{"formula": "Mn3FePd2", "sg": "P4/mmm", "xc": "DFT-LDA", "electronic DOS in a window of about ±0.2 eV centered on the Fermi energy [states/eV per atom]": 0.899, "near-EF spin polarization [%]": 25.85, "maximum local spin moment [μB]": 3.550}
{"formula": "La6Sb3TeSe2", "sg": "C2/m", "xc": "r2SCAN+rVV10", "Fermi-level density of states g(EF) in the presence of SOC [per eV per atom]": 0.42}
{"formula": "CaPt2Ga2", "sg": "#129", "xc": "r2SCAN meta-GGA", "plasma frequency ωp [eV]": 4.14, "Fermi velocity vF (rms) [×10⁵ m/s]": 5.36, "ρ·λ [×10⁻¹⁶ Ω m²]": 16.2, "minimum plasma frequency [eV]": 3.33, "ħω_p (max) [eV]": 4.49, "ρ0λ along the best axis [×10⁻¹⁶ Ω m²]": 13.6}
{"formula": "VPd2", "sg": "#71", "case": "-2.4% [001] uniaxial strain, lateral dimensions fixed", "xc": "r2SCAN meta-GGA", "electronic DOS in a window of about ±0.2 eV centered on the Fermi energy [states/eV per atom]": 0.803, "mean magnitude of the group velocity on the Fermi surface [10⁵ m/s]": 4.149, "ΔE vs. the undeformed cell [meV per atom]": 8.851, "uniaxial stress σ (positive in tension) [GPa]": -8.790}
{"formula": "Ta3Ni5Sb5", "sg": "C2", "xc": "r2SCAN meta-GGA", "theoretical bandgap energy [eV]": 0.57}
{"formula": "CsTl2ZrBr8", "sg": "#10", "xc": "r2SCAN+rVV10", "electric field gradient Vzz at Zr [×10²¹ V/m²]": 1.88, "ηQ(Zr)": 0.73, "absolute value of the nuclear quadrupole coupling constant of zirconium [MHz]": 8.00, "highest-frequency Zr NQR line [MHz]": 2.21}
{"formula": "Fddd TiGe2(010) on I4/mmm MoSi2(110)", "xc": "r2SCAN+rVV10", "work per unit area to separate the interface into two free surfaces [J/m^2]": 2.59, "minimum distance across the interface d_min [angstrom]": 2.40, "work function of the film minus that of the substrate [eV]": 0.45}
{"formula": "PdPS (palladium phosphide sulfide)", "sg": "#60", "case": "(100)-oriented surface, S termination above Pd, from the bulk band edges", "xc": "HSE06 hybrid DFT", "CBM depth below vacuum [eV]": 4.41}
{"formula": "ZnSiF6", "sg": "R-3", "case": "temperature: 300", "xc": "r2SCAN meta-GGA", "largest eigenvalue of κ_lat (r2SCAN, phonon BTE, T = 300 K) [W/m-K]": 6.12, "Tr(κL)/3 of the isotopically pure material at 300 K (BTE, r2SCAN functional) [W/m-K]": 5.10, "four-phonon (4ph) share of scattering among the phonons responsible for heat transport at 300 K from the Peierls–Boltzmann equation in r2SCAN [%]": 12.2, "phonon mean-free-path at a normalised accumulated thermal conductivity of 0.5 at 300 K (Peierls–Boltzmann equation, r²SCAN) [nm]": 22.4, "lattice thermal conductivity κa at 300 K from r2SCAN BTE calculations [W/m-K]": 4.55, "lattice thermal cond. κ_latt ∥ b (T = 300 K, r2SCAN, Boltzmann eq.) [W/m-K]": 4.55}
{"formula": "La6PdAu", "sg": "#139", "xc": "r2SCAN meta-GGA", "plasma frequency ωp [eV]": 3.20, "Fermi velocity vF (rms) [×10⁵ m/s]": 3.17, "ρ·λ [×10⁻¹⁶ Ω m²]": 16.6, "minimum plasma frequency [eV]": 2.90, "ħω_p (max) [eV]": 3.35, "ρ0λ along the best axis [×10⁻¹⁶ Ω m²]": 15.6}
{"formula": "MgCu2GeTe2Se2", "sg": "#42", "xc": "r2SCAN meta-GGA", "ΔHf [eV atom⁻¹]": -0.44}
{"formula": "V6IrSi", "sg": "Pm-3", "xc": "r2SCAN meta-GGA", "density ρ [g/cm^3]": 8.31, "energy above the convex hull of competing phases [meV per atom]": 19, "cohesive energy (E_coh) [eV atom⁻¹]": 5.49, "electronic density of states at the Fermi level N(EF) [per eV per atom]": 1.04}